Simulation summary

With r2SCAN+rVV10, we obtain for S in P3121, no. 152 a volume of the unit cell of 74.22 Å³ and a number of atoms in the cell of 3.
Calculations on Al1 Pd2 Sb1 Zr2 in I-42d, no. 122 with SevenNet-l3i5 (machine-learned potential) yield a unit cell volume of 504.9 Å³ and a number of atoms in the cell of 24.
With TM, we obtain for NbCoNiSi2 in I-4m2 a volume of the unit cell of 125.9 Å³ and a number of atoms in the cell of 10.
Calculations on Ba1 Mo1 O8 P2 in C2/m, no. 12 with r2SCAN yield a volume of the conventional unit cell of 340.8 Å³, a number of formula units Z of 2 and a volume per atom of 14.20 Å³.
Calculations on C1 Ga1 V2 in P63/mmc, no. 194 with r2SCAN yield a unit cell volume (8 atoms) of 94.24 Å³.
Calculations on In1 Pd1 Pt1 Sc1 in F-43m, no. 216 with HSE06 yield a volume of the conventional unit cell of 279.9 Å³ and a number of formula units Z of 4.
Calculations on Li1 O5 Si1 Ta1 in Pnma, no. 62 with r2SCAN yield a unit cell volume (Z = 4) of 367.0 Å³.
With r2SCAN, we obtain for Ag3Al2O4 in P-3m1 a cell volume V (9 atoms) of 105.3 Å³.
With r2SCAN+rVV10, we obtain for Mg2 N2 Ti1 in P-3m1, no. 164 a cell volume V (Z = 1) of 59.90 Å³.
With MACE-MPA-0 (machine-learned potential), we obtain for Ge3 Ni4 Pt4 V5 in Pm, no. 6 a unit cell volume (Z = 1) of 217.3 Å³.
Calculations on WC-type MoP with r2SCAN yield a unit-cell volume of 28.85 Å³ and a number of atoms in the cell of 2.
With r2SCAN+D4, we obtain for Mg1 O1 a unit cell volume of 73.76 Å³ and a number of formula units Z of 4.
With PBE, we obtain for Ca1 Li1 Y6 in P-6m2, no. 187 a unit cell volume of 258.4 Å³ and a number of formula units Z of 1.
Calculations on BaPoS3 in Pnma with r2SCAN+rVV10 yield a unit cell volume of 568.0 Å³ and a number of atoms in the cell of 20.
Calculations on Ag1 Bi1 Br4 Cs1 I2 K1 in I-4m2, no. 119 with PBEsol yield a cell volume V (20 atoms) of 743.0 Å³.
With PET-OMat-S (machine-learned potential), we obtain for Ge1 Ni2 Zn2 in P-3m1, no. 164 a cell volume (Z = 1) of 69.67 Å³.